Formula	Space group	Case	Functional	Remark	Result
Er3O2F5	Pnma, orthorhombic	-	r²SCAN	-	m_e* 0.56 m0
ZnPd4Ba2Ge3	P-4m2, tetragonal	-	r²SCAN	-	plasma frequency 4.08 eV; square root of the mean-square Fermi velocity 4.85 ×10⁵ m/s; ρ_0λ product 15.7 ×10⁻¹⁶ Ω m²; smallest intraband plasma frequency 3.01 eV; max. plasma freq. 4.53 eV; resistivity–mean free path product along the best axis 12.6 ×10⁻¹⁶ Ω m²
Sn3Li14Rb2O14	Immm, orthorhombic	-	r²SCAN	-	theoretical energy band gap 4.11 eV
Fddd TiSi2(010) grown on Ibam V6Si5(110)	-	-	r2SCAN+rVV10	-	interfacial work of separation 3.64 J m⁻²; minimum distance across the interface d_min 2.35 Å; work function of TiSi2 minus that of V6Si5 -0.353 eV
GeO	Pca21	As on Ge's site	r2SCAN+rVV10 with HSE06 band edges	further charges may be stable	ZPL energy for electron capture by the -2 charge state 1.43 eV; Franck–Condon relaxation energy on electron trapping by the -2 charge state 1.34 eV; average phonon energy ⟨ħω⟩ for electron trapping at a defect of charge -2 30 meV; classical CC-diagram barrier to nonradiative electron trapping by a defect of charge -2 0.00 eV
Li6Mn2O7	P-1	-	r²SCAN	-	largest atomic magnetic moment 2.42 μB; magnetization 0.00 T; energy advantage of parallel spin alignment over the best alternative arrangement -21 meV per magnetic atom
KAuI2 (potassium diiodoaurate)	C2/m, monoclinic	constrained to the TlAuI2 lattice	B1WC	-	frequency of the lowest Γ-point optical mode (negative values denote imaginary frequencies) 38.19 1/cm
NpGdPO	Pmc21, orthorhombic	-	r²SCAN	-	absolute value of the spin moment μ_S at the Gd site (SOC included) 6.85 μB; absolute value of the spin moment μ_S at the Np site (SOC included) 3.14 μB
RbHg2Cd2As3	Pmmm	-	r2SCAN+rVV10	-	mean atomic volume 26.4 Å³ per atom
Nd2CuO4-type PdLa2O4	-	-	PBEsol	-	theoretical energy band gap 0.00 eV
Fm-3m BaS(100) grown on I41/a CaWO4(001)	-	-	r2SCAN+rVV10	-	interfacial work of separation 0.405 J m⁻²; minimum distance across the interface d_min 2.79 Å; interface dipole (ID) -0.318 eV
AlGa2InSb4	I-4, tetragonal	-	PBEsol	-	incompressibility 50 GPa
ZrTiCN	R3m	-	r²SCAN	-	plasma frequency 6.04 eV; square root of the mean-square Fermi velocity 7.24 ×10⁵ m/s; ρ_0λ product 10.1 ×10⁻¹⁶ Ω m²; smallest intraband plasma frequency 5.99 eV; max. plasma freq. 6.16 eV; resistivity–mean free path product along the best axis 9.60 ×10⁻¹⁶ Ω m²
BiSc4S3	I4/mmm, tetragonal	uniaxially strained by +2% along [110]	r²SCAN	-	theoretical energy band gap 0.00 eV
AlScN2	I41/amd, tetragonal	-	HSE06	-	lattice parameter a 4.364 Å; cell length c 8.349 Å; density ρ 4.176 g/cc; average nearest-neighbour interatomic distance 2.033 Å; shortest Sc nearest-neighbour distance 2.184 Å; distance from Sc to its farthest first-shell neighbor 2.193 Å
FrScSe2	P63/mmc	-	SG4	-	static dielectric constant 16.0
CrPSeS3	C2/m	at 300 K	r2SCAN+rVV10	-	lattice thermal conductivity (k_L) 8.2 W/(m·K); k_L (no isotope scattering) 8.3 W/(m·K); lattice thermal conductivity κ_L for 100 nm grains 4.5 W/(m·K); lattice contribution to the thermal diffusivity 4.9 mm²/s; C_V per unit volume 1.67 MJ/(m³ K); mode-heat-capacity-weighted average anharmonic linewidth as a percentage of frequency 0.67
Cu2ZnSiSe2S2	C2	at 600 K	r²SCAN	-	a-axis lattice thermal conductivity 2.6 W/(m·K); κ_lat (b axis) 2.6 W/(m·K); κ_L,c 2.6 W/(m·K)
Pu3K4RbO12	Im-3m, cubic	-	r²SCAN	-	energy above the convex hull 29 meV/atom; E_coh 4.84 eV/atom; density ρ 5.81 g/cc; formation energy E_f calculated with spin–orbit coupling (SOC) -2.514 eV/atom
RhAsP	P21/c	-	r²SCAN	-	rhodium 4d occupation number per atom 8.1; Rh 4d-band center vs. VBM (occupied states) -3.57 eV; arsenic 4s occupation number per atom 1.6; As 4s-band center vs. VBM (occupied states) -11.56 eV; arsenic 4p occupation number per atom 3.3; As 4p-band center vs. VBM (occupied states) -4.10 eV
R-3m RbLuS2(0001) grown on P63mc InN(10-10)	-	-	r2SCAN+rVV10	-	interfacial work of separation 0.363 J m⁻²; minimum distance across the interface d_min 3.15 Å; interface dipole (ID) -2.98 eV
NbPt3Si	P4/nmm	compare: mixture	LDA	-	volume in the local-density approximation 15.20 Å³ per atom; LDA-calculated formation enthalpy ΔH_f at 0 K -0.752 eV/atom
AlPO4 (aluminum phosphate)	P21, monoclinic	valence-band holes	r2SCAN+SOC	-	Seebeck coefficient at room temperature and a carrier concentration of 1e+18 cm⁻³ 713 μV/K; Seebeck coefficient at room temperature and a carrier concentration of 1e+19 cm⁻³ 515 μV/K; Seebeck coefficient at room temperature and a carrier concentration of 1e+20 cm⁻³ 317 μV/K; Seebeck coefficient at room temperature and a carrier concentration of 1e+21 cm⁻³ 127 μV/K
Pt(001) on KCl(110) (rock salt structure)	-	-	r2SCAN+rVV10	this method failed a lab check: a work of adhesion's change between two substrates	interfacial work of separation 0.640 J m⁻²; work of adhesion (lesser of the work of separation and twice the metal surface energy) 0.641 J m⁻²; θ_c 138 °